Calculated properties

crystal  symmetry  case  method  remark  result
GaAlN2 (gallium aluminum nitride)  #26  nitrogen self-interstitial (N_i)  HSE06  further charges may be stable  E(+3/+2) - E_VBM 0.13 eV; E_CBM - E(+3/+2) 4.24 eV; E(+2/+1) - E_VBM 0.39 eV; E_CBM - E(+2/+1) 3.98 eV; E(+1/0) - E_VBM 2.26 eV; E_CBM - E(+1/0) 2.12 eV
monoclinic zirconia  #14  niobium atom occupying a zirconium lattice site next to the oxygen self-interstitial (Nb_Zr–O_i)  PBE0  Nb_Zr–O_i(-3) is lower with its parts further apart; the host may rearrange around Nb_Zr–O_i(-3)  E(−2/−3) - E_VBM 5.38 eV